Crystal, Symmetry, Functional, Distance to the convex hull [meV atom⁻¹], Cohesive energy [eV per atom], Total density of states (TDOS) at E_F [per eV per atom], γ_bare [mJ/(mol K²)], Density [g/cm^3], E_form (SOC) [eV per atom]
La4Cd3Tl, "R-3m, No. 166", r2SCAN meta-GGA, 6, 3.05, 0.94, 17.68, 7.42, -0.434